First-principles data

RhGeF6 in P-1 | DFT-r2SCAN | effective density of valence states at 300 K 3.1e+20 per cm³ | distance to the next valence band of its spin 0.28 eV | distance to the valence top of the other spin 0.12 eV
NaNiIO6 in P312 | r²SCAN+SOC | valence spin splitting 52 meV | conduction spin splitting 10 meV
ordered TiI1.5Br1.5 in Pm | DFT-HSE06 | sizes of the largest moments within atomic spheres (Ti) 0.80 μB
an amorphous solid of 66.8% SiO2, 33.2% Li2O by moles | r²SCAN+rVV10 (remark: a learned potential made the glass) | Cahill-Pohl minimum thermal conductivity at 300 K 1.2 W/(m K) | Cahill-Pohl minimum thermal conductivity at high temperature 1.4 W/(m K) | longitudinal speed of sound 5.99 km/s | transverse speed of sound 3.44 km/s
NaLi2PdF8 in P2/m | DFT-r2SCAN | electron density of states mass 8.2 m_e | effective density of conduction states at 300 K 5.9e+20 per cm³ | distance to the next conduction band of its spin 1.18 eV | distance to the conduction bottom of the other spin 1.27 eV | hole mass 6.2 m_e | hole density of states mass 8.2 m_e
2D heterostructure ZrSSe/MoxW1−xSe2 (x = 0.5) | HSE06 with r²SCAN's spin-orbit shift | calculated lower sheet's gap 1.759 eV | calculated upper sheet's gap 1.376 eV
Pd7SnSi2 in I4/mmm | DFT-r2SCAN | field gradient Vzz (Sn) -0.86 ×10²¹ V/m² | field gradient's asymmetry (Sn) 0.00 | field gradient Vzz (Si) -0.25 ×10²¹ V/m² | field gradient's asymmetry (Si) 0.00
Sc2Cr2O7 in C2/m | r²SCAN+U | calculated band gap 1.9 eV
skutterudite Rh2Ge3Se3, chlorine-for-selenium substitution, Wyck. 18f, x/a = 0.02, y/b = 0.19, z/c = 0.33 | DFT-HSE06 (remark: further charges may be stable) | transition level above valence band (+1/0) 0.93 eV | transition level below conduction band (+1/0) 0.04 eV
In4Sn4BiSb3 in P-43m | DFT-r2SCAN (remark: doubtful: the cell and its end members may not have kept one structure) | energy of mixing from InSnBi and InSnSb in the F-43m structure -0.458 meV/atom
Y2CrVO8 in F222 | r²SCAN+U and HSE06 | largest longitudinal e 0.24 C/m² | largest longitudinal d 1.5 pC/N | largest shear d 6.5 pC/N | size of hydrostatic d 0.0 pC/N | largest longitudinal g 13.7 mV m/N | largest thickness coupling k2 0.2 %
MgRu5Si4 in P4/mmm | DFT-r2SCAN | states at the Fermi level 0.34 per eV per atom
RaPbF6 in R-3 | DFT-r2SCAN | bulk modulus 39 GPa
Ca3P4 in Fdd2, absolute temperature 300 K | DFT-r2SCAN | lattice thermal conductivity (a) 3.6 W/(m K) | lattice thermal conductivity (b) 3.2 W/(m K) | lattice thermal conductivity (c) 3.7 W/(m K)
hexagonal graphite (carbon), Ge as a dilute alloying solute | r²SCAN+rVV10 (remark: it replaces C) | heat of solution from its element 5.79 eV | heat of solution at saturation 5.79 eV | change of volume 9.7 Å³ per solute atom | strongest binding with a neighbouring vacancy 7.84 eV
CoPd4Pt4 in I4/mmm | DFT-r2SCAN | permittivity at 633 nm (ε1) -16 | permittivity at 633 nm (ε2) 24